Calculated properties

BaS6Y4 [Cmcm] by r²SCAN => wavelength (dip in reflectance) 520 nm, reflectance (dip in reflectance) 11 %
B2NiO6V [P-1], at T = 300 K by r2SCAN+U => frequency below which heat is carried (50%) 121 cm-1, frequency below which heat is carried (90%) 270 cm-1
Pt2S5SeTi [P3m1] by r2SCAN+D3(BJ) => formation energy -0.83 eV/atom
GaMg12Pd6 [R-3] by r²SCAN => width of hyperbolic range 0.00 eV, mean interband ε2 from 800 to 2500 nm 48
Sr6Y2Al4O15 [C2], Sr on Y's site by r2SCAN with HSE06 band edges (remark: further charges may be stable) => unpaired electrons (charge +1) 0.00, unpaired electrons (charge 0) 1, unpaired electrons (charge -1) 0.00
BaLi2Te2 [P-3m1] by r2SCAN+rVV10 => shear modulus 18 GPa, Young's modulus 45 GPa
CS3Sc4 [P2/c] by r²SCAN => density 3.60 g/cm³, energy above competing phases 0 meV/atom, states at Fermi level 0.34 per eV per atom
Ba2CaO6Te [Fm-3m] by r²SCAN => bulk modulus 118 GPa
TaVCrRu [P4mm] by r²SCAN => mean interband ε2 from 800 to 2500 nm 50
GaNi9Sb2 [P4/mmm] by r²SCAN => elastic constant (C11) 295 GPa, elastic constant (C12) 139 GPa, elastic constant (C13) 150 GPa, elastic constant (C33) 278 GPa, elastic constant (C44) 104 GPa, elastic constant (C66) 95.6 GPa
SiTe4Zr [Cmc2_1], at T = 600 K by r2SCAN+rVV10 => median free path (heat carriers) 24 nm, median speed (heat carriers) 1.7 km/s, median lifetime (heat carriers) 13 ps
In2NZr6 [P4/mmm], uniaxially strained by +1% along [110], zero transverse strain by WC => density of states within about 0.2 eV of the Fermi level 1.028 states/eV per atom
cubic scandium oxide [Ia-3], N-for-O substitution paired with a missing O atom by HSE06 (remark: N_O–v_O(+6) may not be converged) => binding energy (positive if they attract) (N_O(+4) + v_O(+2) → N_O–v_O(+6)) -1.53 eV
C15H10KNO5 [P21] by r2SCAN+rVV10 => electron mass within layers 5.4 m_e, electron density of states mass 6.8 m_e, effective density of conduction states at 300 K 4.5e+20 per cm³, distance to the next conduction band 0.30 eV, hole mass 6.8 m_e, hole mass within layers 5.2 m_e
alpha-Ga2O3 [R-3c], Ga vacancy by HSE06 => transition level above valence band (-2/-3) 1.97 eV, transition level below conduction band (-2/-3) 2.65 eV
DyO2Rb [R-3m], missing Dy atom, in the growth limit that most favours this defect by r2SCAN with HSE06 band edges => formation energy with Fermi level at valence band top (charge 0) 5.12 eV, formation energy with Fermi level at valence band top (charge -2) 7.04 eV, formation energy with Fermi level at valence band top (charge -3) 9.06 eV
Al2Co2La5 [Pbam] by r²SCAN => field gradient Vzz (Co) 11.9 ×10²¹ V/m², field gradient's asymmetry (Co) 0.60, quadrupole coupling size (Co) 121 MHz, highest NQR line (Co) 24.9 MHz, field gradient Vzz (Al) 1.43 ×10²¹ V/m², field gradient's asymmetry (Al) 0.96
1L-HfS2/As(0001) by r2SCAN+rVV10 => unrelaxed work of separation 0.256 J/m², spacing 3.288 Å, work function of the contact 4.454 eV, change of vacuum level on adding the sheet 0.656 eV
Ir2W [Cmcm] by r²SCAN => nearest neighbours (Ir–Ir) 2.70 Å, nearest neighbours (W–Ir) 2.72 Å
ScInO3 [P63/mmc], holes by r2SCAN with spin–orbit coupling => highest power factor over relaxation time (300 K) 42 ×10¹⁰ W/(m K² s)
SeSn6Te [Pmm2], (010)-plane biaxial strain: +1.6%, cell clamped out of plane by PBEsol => calculated band gap 0.00 eV
GaMg6Pt [I4/mmm] by r²SCAN => mean Bader basin volume (Mg) 13.0 Å³, mean Bader basin volume (Pt) 44.4 Å³, mean Bader basin volume (Ga) 31.7 Å³
LaScCu10 [Pmmm] by r²SCAN => unscreened plasma energy of free electrons 4.75 eV, least unscreened plasma energy over polarisations 3.66 eV, lowest plasmon 8.44 eV, plasmonic quality −ε1/ε2 at 633 nm 0.46, sunlight absorbed by an opaque piece 32 %, daylight through a 10 nm film 36 %
BrNZn2 [Pna2_1] by r2SCAN+rVV10 => shear modulus 26 GPa, Young's modulus 68 GPa
Ga2Ni7O10 [P1] by r2SCAN+U => density 6.53 g/cm³, energy above competing phases 49 meV/atom
Cs3F9Hg2Na [P-3m1] by r²SCAN => sizes of spin moments (with spin-orbit coupling, Hg) 0.17 μB, net spin moment (with spin-orbit coupling) 0.97 μB per formula unit
PtSe2(0001) (P-3m1) with a Sn(101) (I4_1/amd) overlayer, lattice match 2 by r2SCAN+rVV10 => work of separation 0.534 J/m², shortest distance across 2.98 Å, contact potential -0.539 eV
AuNi2Sc [P4/mmm] by r²SCAN => permittivity at 633 nm (ε1) -6.4, permittivity at 633 nm (ε2) 34
Co(0001) (P6_3/mmc)/YOF(0001) (R-3m) interface by r2SCAN+rVV10 with HSE06 band edges (remark: this method failed a lab check: a barrier's change between two metals on one substrate) => electron barrier 3.11 eV, hole barrier 3.55 eV
Ag5Al5BaLa [Pmmm] by r²SCAN => quadrupole coupling size (La) 17.8 MHz, highest NQR line (La) 3.61 MHz
BeP4Si2Zn [I-4], at T = 300 K by r²SCAN => cubic forces at classical thermal displacements percent of harmonic 14, four phonon percent of heat carrying phonons scattering 5, tunnelling percent of conductivity 0.00
Cs3Dy2LaSe6 [C2/m] by r2SCAN+rVV10 => electron mass (along b) 0.47 m_e, electron mass (at 4° from a) 0.48 m_e, electron mass (at 4° from the normal to the ab plane) 0.58 m_e